{"formula": "AsP5", "sg": "No. 8", "xc": "r2SCAN+rVV10 with HSE06 band edges", "p-type doping limit above the VBM [eV]": -1.12, "n-type pinning energy below the conduction band minimum [eV]": -0.56}